{"formula": "MoCdInF6", "sg": "P312", "xc": "PET-OMat-S (machine-learned potential)", "unit-cell volume [Å³]": 173.2, "number of formula units Z": 1}
{"formula": "orthorhombic MgFe2Se4", "sg": "#16", "xc": "r²SCAN+rVV10", "cell volume [Å³]": 180.1, "number of formula units Z": 1}
{"formula": "Rb2PbCdCl6", "sg": "P4/mmm", "xc": "PBEsol", "conventional cell volume (Z = 1) [Å³]": 317.0}
{"formula": "1T-PdSe2", "sg": "P-3m1", "xc": "optPBE-vdW", "cell volume [Å³]": 62.72, "number of formula units Z": 1}
{"formula": "cubic Cs2Si2Te2S3", "sg": "#198", "xc": "r²SCAN+rVV10", "conventional cell volume (72 atoms) [Å³]": 2686}
{"formula": "orthorhombic MgAl2GeN4", "sg": "#31", "xc": "r²SCAN+rVV10", "cell volume V [Å³]": 175.8, "number of formula units Z": 2, "volume per atom [Å³]": 10.99}
{"formula": "LiBH4", "sg": "Pnma", "xc": "AM05", "cell volume (Z = 4) [Å³]": 213.6, "volume per atom [Å³]": 8.900}
{"formula": "trigonal ScAu3Zn2", "sg": "#164", "xc": "r²SCAN", "volume of the unit cell [Å³]": 102.2, "number of formula units Z": 1}